Computed values

MACE-MPA-0 (machine-learned potential) predicts that rhombohedral Co<sub>2</sub>In<sub>2</sub>SnSb in R3m, rhombohedral has a lowest optical phonon at the zone centre (negative if imaginary) of 75.06 cm⁻¹. PBEsol gives PtPdSi4 in P4/mmm (at 5 GPa) a lowest optical phonon at the zone centre (negative if imaginary) of 86.35 cm⁻¹. PET-MAD-S 1.6+D3(BJ) (machine-learned potential) predicts that β-V<sub>2</sub>O<sub>5</sub> in P2<sub>1</sub>/m, monoclinic has a lowest optical phonon at the zone centre (negative if imaginary) of 97.21 cm⁻¹. PET-OMAD-S (machine-learned potential) gives TiGe in P63/mmc a lowest optical phonon at the zone centre (negative if imaginary) of 161.9 cm⁻¹. PET-MAD-S 1.6 (machine-learned potential) predicts that trigonal Ge<sub>2</sub>SnS<sub>2</sub>Te in P3m1, trigonal has a lowest optical phonon at the zone centre (negative if imaginary) of 45.03 cm⁻¹. LDA gives RhPt in P4/mmm a lowest optical phonon at the zone centre (negative if imaginary) of 165.8 cm⁻¹. r2SCAN predicts that rhombohedral SrLa<sub>2</sub>SnO<sub>6</sub> in R-3, rhombohedral ([11-20] axis strained uniaxially by -4.5%) has a lowest optical phonon at the zone centre (negative if imaginary) of 80.57 cm⁻¹, a mean electronic relative permittivity of 4.040 and a long-wavelength refractive index (mean over directions) of 2.010. CHGNet 0.3.0 (machine-learned potential) predicts that ZrNi2P2 in I4/mmm (-1% biaxial strain in the (100) plane) has a lowest optical phonon at the zone centre (negative if imaginary) of 39.67 cm⁻¹. PET-OMat-S (machine-learned potential) gives InAlGa2Sb3As in Pm a lowest optical phonon at the zone centre (negative if imaginary) of 23.03 cm⁻¹. rVV10 predicts that trigonal HfPtSe<sub>3</sub>Te in P3m1, trigonal has a lowest optical phonon at the zone centre (negative if imaginary) of 22.81 cm⁻¹. PET-OMAD-S (machine-learned potential) predicts that NaAgHgSiSeTe3 in P1 has a lowest optical phonon at the zone centre (negative if imaginary) of 30.47 cm⁻¹. PBEsol gives tetragonal U<sub>2</sub>RhC<sub>2</sub> in I4/mmm, tetragonal a lowest optical phonon at the zone centre (negative if imaginary) of 94.98 cm⁻¹. r2SCAN gives CsZn4BiAs2 in P4/mmm (at 1 GPa) a lowest optical phonon at the zone centre (negative if imaginary) of -43.26 cm⁻¹. LDA gives tetragonal Ni<sub>3</sub>Cu in P4/mmm, tetragonal a lowest optical phonon at the zone centre (negative if imaginary) of 154.9 cm⁻¹. HSE06 predicts that monoclinic CuSn<sub>2</sub>GaO<sub>4</sub> in C2/m, monoclinic ([001] axis strained uniaxially by +1%) has a lowest optical phonon at the zone centre (negative if imaginary) of 78.13 cm⁻¹. PBEsol predicts that Ga2AlSb3 in I-4m2 has a lowest optical phonon at the zone centre (negative if imaginary) of 49.34 cm⁻¹, a mean lattice thermal conductivity at 300 K of 30.43 W/(m K), a lattice thermal conductivity across the c axis at 300 K of 31.94 W/(m K) and a mean lattice thermal conductivity at 300 K with a single isotope of each element of 31.08 W/(m K). HSE06 predicts that orthorhombic V<sub>4</sub>CrMo<sub>3</sub> in Fmmm, orthorhombic has a lowest optical phonon at the zone centre (negative if imaginary) of 172.3 cm⁻¹. SevenNet-0 (machine-learned potential) predicts that CuSc2O in R3m (+3% biaxial strain in the (0001) plane) has a lowest optical phonon at the zone centre (negative if imaginary) of 132.5 cm⁻¹. MACE-MPA-0 (machine-learned potential) gives orthorhombic Ga<sub>2</sub>AlBP<sub>4</sub> in Amm2, orthorhombic a lowest optical phonon at the zone centre (negative if imaginary) of 86.73 cm⁻¹. HISS predicts that CoPt2Cu in Pmmm has a lowest optical phonon at the zone centre (negative if imaginary) of 82.50 cm⁻¹. GFN1-xTB (tight binding) gives tetragonal B<sub>2</sub>PAs in P-4m2, tetragonal a lowest optical phonon at the zone centre (negative if imaginary) of 218.7 cm⁻¹. PBEsol gives orthorhombic Mg<sub>2</sub>PdGa<sub>3</sub> in Pmm2, orthorhombic a lowest optical phonon at the zone centre (negative if imaginary) of 30.87 cm⁻¹. HSE06 predicts that tetragonal BeHg<sub>2</sub>MgTe<sub>4</sub> in I-4, tetragonal has a lowest optical phonon at the zone centre (negative if imaginary) of 32.05 cm⁻¹. r2SCAN gives tetragonal InScCu<sub>2</sub>O<sub>2</sub>Te<sub>2</sub> in P4mm, tetragonal a lowest optical phonon at the zone centre (negative if imaginary) of 12.96 cm⁻¹. HSE06 predicts that IrWO5 in I4mm (remark: doubtful) has a lowest optical phonon at the zone centre (negative if imaginary) of -2484 cm⁻¹. r2SCAN+D3(BJ)-ATM predicts that rocksalt AlN (-3.6% biaxial strain in (001), no Poisson relaxation) has a lowest optical phonon at the zone centre (negative if imaginary) of 450.0 cm⁻¹, a mean electronic relative permittivity of 4.562, a long-wavelength refractive index (mean over directions) of 2.136 and a birefringence (extraordinary less ordinary index) of 0.037. Experiment gives unstrained AlN (P63mc) an electronic permittivity of 4.6 and a refractive index of 2.15 (at 413.3 nm). SevenNet-0 (machine-learned potential) predicts that InGa2AlAs4 in Pmm2 (+0.8% biaxial strain in the (100) plane) has a lowest optical phonon at the zone centre (negative if imaginary) of 52.31 cm⁻¹. HSE06 predicts that blue gold (AuIn<sub>2</sub>) ([111] axis strained uniaxially by -0.8%) has a lowest optical phonon at the zone centre (negative if imaginary) of 113.3 cm⁻¹. PBEsol gives tetragonal W<sub>2</sub>IrCo in I4/mmm, tetragonal a lowest optical phonon at the zone centre (negative if imaginary) of 138.6 cm⁻¹, a resistivity from phonons at 300 K (in the basal plane) of 7.825 μΩ cm, a resistivity from phonons at 300 K (along c) of 8.686 μΩ cm, an electron-phonon coupling constant λ of 0.328 and an electrons' mean free path at 300 K of 11.48 nm. PBEsol gives Li2TlBiO4 in I-42m a lowest optical phonon at the zone centre (negative if imaginary) of 95.02 cm⁻¹, a mean electronic relative permittivity of 7.277, a long-wavelength refractive index (mean over directions) of 2.698 and a birefringence (extraordinary less ordinary index) of -0.234. rev-vdW-DF2 gives Ag3Pd in Pm-3m a lowest optical phonon at the zone centre (negative if imaginary) of 118.9 cm⁻¹. PBEsol gives trigonal In<sub>5</sub>AlP<sub>3</sub>As<sub>3</sub> in P3m1, trigonal a lowest optical phonon at the zone centre (negative if imaginary) of 30.85 cm⁻¹, a mean lattice thermal conductivity at 300 K of 19.30 W/(m K), a lattice thermal conductivity across the c axis at 300 K of 22.03 W/(m K) and a mean lattice thermal conductivity at 300 K with a single isotope of each element of 19.35 W/(m K).